Calculated properties

## Ga4AsP3 region 0.92 µm thick with a doping level of 1 × 10¹⁵ cm⁻³
VASP (PBE) results
remark: an upper limit
log10 tunneling leakage at breakdown: -20 A/cm²